First-principles data

DFT-r2SCAN run on CdMgO₄Pt (space group Imma, No. 74) finished: average volume per atom = 12.2 Å3/atom
DFT-r2SCAN run on Ba3Mg2Au4 (space group C2/m) finished: unscreened plasma energy of the conduction electrons = 3.23 eV, minimum unscreened plasma energy over polarizations = 2.73 eV, energy of the lowest plasmon mode = 7.57 eV, LSPR quality factor −ε′/ε″ (λ = 633 nm) = 0.74, opaque-surface solar absorptance α_sol = 38 %, VLT (10 nm film) = 43 %
DFT-r2SCAN run on Co₆Ge₆Ti (space group P6/mmm, No. 191) finished: ρλ figure of merit along the worst transport axis = 44.7 ×10⁻¹⁶ Ω m²
DFT-r2SCAN run on BiAlO3 (space group R3m) (remark: signs depend on the cell's orientation) finished: electronic term of the EO tensor element r51 = 1.63 pm/V, electronic term of the EO tensor element r13 = 1.53 pm/V, electronic term of the EO tensor element r33 = 0.06 pm/V, electronic term of the EO tensor element r22 = -1.00 pm/V
DFT-r2SCAN run on Ge₄InNi₂Y₄ (space group C2/m, No. 12) finished: average volume per atom = 19.8 Å3/atom
DFT-HSE06 run on In₂MgTe₄ (space group I4̄, No. 82) finished: calculated band-gap energy = 2.02 eV
r²SCAN shifted to the HSE06 gap run on CuO₆Sr₂Ta (space group C2/m, No. 12) finished: calculated absorption onset energy minus bandgap = 0.22 eV, lowest photon energy with direct absorption coefficient α_dir ≥ 10 μm⁻¹ = 2.21 eV, direct absorption coefficient at 589 nm = 4.9 per μm, ideal PCE at 0.5 μm absorber thickness (direct transitions only) = 22.6 %
DFT-r2SCAN run on CdHgMg₂Se₄ (space group Pm, No. 6), (100) plane strained biaxially by +0.5% finished: average volume per atom = 29.0 Å3/atom